r2SCAN+rVV10 gives Ca₂SiSe₄ [P2₁/m] an energy above the convex hull of 50 meV/atom, a cohesive energy of 4.37 eV atom⁻¹ and a density of 4.01 g/cm^3.
r2SCAN predicts that Mo₂V₅ [C2/m] has a real dielectric function ε_1(633 nm) of -1.6 and an ε_2 at 633 nm of 29.
r2SCAN+U+rVV10 predicts that TcCuAsO₇ [P1̄] has a net magnetization of 0.00 μ_B/atom.
r2SCAN predicts that BaRhIn4 [Pmma] has a Ba 5d partial density of states at the Fermi level per eV per Ba atom of 0.28, a Rh 4d partial density of states at the Fermi level per eV per Rh atom of 0.27, an In 5s partial density of states at the Fermi level per eV per In atom of 0.036 and an In 5p partial density of states at the Fermi level per eV per In atom of 0.25.
HSE06+BSE gives carbon disulfide [Cmce] (P = 2 GPa) a median photon energy of the optical transitions of 6.938 eV.
r2SCAN predicts that In4AlP4Sb [Imm2] has a computed band-gap energy of 0.70 eV.
r2SCAN predicts that ordered Ba₀.₇₅Sr₀.₂₅In [P4/mmm] has a Ba 5d partial density of states at the Fermi level per eV per Ba atom of 0.088, a Sr 4d partial density of states at the Fermi level per eV per Sr atom of 0.11, an In 5s partial density of states at the Fermi level per eV per In atom of 0.008 and an In 5p partial density of states at the Fermi level per eV per In atom of 0.12.
r2SCAN gives Zn₃Au₂CuHf₃ [P6̄2m] a density of states at the Fermi level with spin-orbit coupling of 0.25 per eV per atom.